Formula; Symmetry; Method; Result
NiV2Te4; C2/m; r²SCAN; "cell volume V 297.7 Å³; number of formula units Z 2"
half-Heusler YPtBi; -; r²SCAN; "unit cell volume 301.1 Å³; number of atoms in the cell 12"
BaLa2MgS5; I4/mcm; r²SCAN; "unit cell volume 898.3 Å³; number of atoms in the cell 36"
Y7Ru2Bi2; Imm2; r²SCAN; cell volume (Z = 2) 605.7 Å³
CaZn3Ti4O12; Im-3; r2SCAN+U; "unit cell volume 412.0 Å³; number of formula units Z 2"
BiIn3SeTe5; Cm; DFT-LDA; conventional cell volume (20 atoms) 585.8 Å³
ordered W0.75Mo0.25Te2; Imm2; rev-vdW-DF2; volume of the conventional unit cell (24 atoms) 610.4 Å³
Be3ZnSe3Te; Pm; GGA-PBEsol; "unit cell volume (Z = 1) 155.9 Å³; volume per atom 19.49 Å³"